Simulation summary

r2SCAN+D3(BJ) predicts that Bi<sub>3</sub>SbTe<sub>4</sub>I<sub>4</sub> (No. 156) has a unit cell volume (12 atoms) of 456.4 Å³ and a volume per atom of 38.03 Å³. r2SCAN meta-GGA gives Fe4Mo2O13 (P312) a unit cell volume (19 atoms) of 247.0 Å³. revPBE0 gives SnGeHfO<sub>6</sub> (No. 149) a unit cell volume (Z = 1) of 101.2 Å³ and a volume per atom of 11.24 Å³. PET-OMat-S (machine-learned potential) predicts that LaRh2PtB (P4/mmm) has a unit cell volume of 80.46 Å³ and a number of formula units Z of 1. r2SCAN meta-GGA predicts that Ni<sub>3</sub>Al<sub>2</sub>Si<sub>3</sub> (No. 160) has a unit cell volume (hexagonal axes) of 310.1 Å³, a number of atoms in the cell of 24 and a volume per atom of 12.92 Å³. rSCAN predicts that CaCu (No. 166) has a unit cell volume (hexagonal axes) of 320.6 Å³, a number of atoms in the cell of 12 and a volume per atom of 26.72 Å³. DFT (PBEsol) predicts that Ag2Cd4InGaSe8 (Amm2) has a unit cell volume of 863.8 Å³ and a number of atoms in the cell of 32. r2SCAN meta-GGA gives HfNbC<sub>2</sub> (No. 164) a unit cell volume (Z = 1) of 49.97 Å³ and a volume per atom of 12.49 Å³. MS2 predicts that IrCoAl<sub>2</sub> (No. 139) has a unit cell volume of 198.9 Å³ and a number of formula units Z of 4. r2SCAN meta-GGA predicts that BaMg<sub>2</sub>Si<sub>2</sub> (No. 139) has a unit cell volume of 237.8 Å³, a number of atoms in the cell of 10 and a volume per atom of 23.78 Å³. DFT (PBE) gives Mn2YB2 (I4/mmm) a unit cell volume of 120.6 Å³ and a number of formula units Z of 2. DFT (PBE) predicts that hexagonal CrH (No. 194) has a unit cell volume of 26.88 Å³ and a number of atoms in the cell of 4. PET-OMat-S (machine-learned potential) gives Mo2Ga3 (P4/m) a unit cell volume of 155.4 Å³, a number of atoms in the cell of 10 and a volume per atom of 15.54 Å³. r2SCAN+rVV10 gives BS (No. 160) a unit cell volume (hexagonal axes) of 164.4 Å³ and a number of formula units Z of 6. DFT (PBE) predicts that AlGa<sub>5</sub>N<sub>6</sub> (No. 157) has a unit cell volume of 138.8 Å³ and a number of formula units Z of 1. DFT (PBEsol) predicts that CoSnO<sub>3</sub> (No. 148) has a unit cell volume (hexagonal axes, Z = 6) of 336.2 Å³. r2SCAN meta-GGA gives K2Ti2F4BrCl3 (I4mm) a unit cell volume of 516.9 Å³ and a number of formula units Z of 2. r2SCAN meta-GGA predicts that cubic perovskite CsSnI<sub>3</sub> has a unit cell volume of 243.3 Å³ and a number of atoms in the cell of 5. r2SCAN meta-GGA predicts that Ti<sub>3</sub>Ga<sub>7</sub> (No. 12) has a unit cell volume of 308.2 Å³ and a number of atoms in the cell of 20. PET-OMat-S (machine-learned potential) gives MgCu2-type ZrW<sub>2</sub> a unit cell volume of 450.1 Å³, a number of atoms in the cell of 24 and a volume per atom of 18.76 Å³. r2SCAN meta-GGA gives Mg<sub>3</sub>Y<sub>3</sub>Au<sub>2</sub>Ga (No. 189) a unit cell volume of 204.1 Å³ and a number of atoms in the cell of 9. r2SCAN+rVV10 predicts that OF2 (Aea2) has a unit cell volume (12 atoms) of 166.3 Å³. DFT (PBEsol) gives CaZn<sub>3</sub>Se<sub>3</sub>Te (No. 160) a unit cell volume (hexagonal axes, 24 atoms) of 636.2 Å³. DFT (PBEsol) gives HgZnSSe (No. 160) a unit cell volume (hexagonal axes) of 571.0 Å³, a number of formula units Z of 6 and a volume per atom of 23.79 Å³. DFT (PBE) predicts that Cu<sub>2</sub>Te (No. 44) has a unit cell volume (6 atoms) of 129.2 Å³. EAM (force field) gives Ti6AgAu (I4/mmm) a unit cell volume of 288.3 Å³ and a number of formula units Z of 2. r2SCAN meta-GGA gives NdErO<sub>2</sub>(CN<sub>2</sub>) (No. 156) a unit cell volume of 102.0 Å³, a number of atoms in the cell of 7 and a volume per atom of 14.57 Å³. PET-MAD-S 1.6 (machine-learned potential) gives CuInAl (Fmmm) a unit cell volume of 405.9 Å³ and a number of atoms in the cell of 24. r2SCAN+D3(BJ) gives BaZnO2 (P3121) a unit cell volume (Z = 3) of 199.3 Å³ and a volume per atom of 16.60 Å³. DFT (PBEsol) gives Pb<sub>2</sub>Sn<sub>2</sub>Se<sub>2</sub>STe (No. 8) a unit cell volume of 444.4 Å³ and a number of formula units Z of 2. r2SCAN+U predicts that BiMnO3 (C2/c) has a unit cell volume of 499.6 Å³, a number of formula units Z of 8 and a volume per atom of 12.49 Å³. DFT (PBE) gives monoclinic AlNbO<sub>4</sub> a unit cell volume (Z = 4) of 288.9 Å³.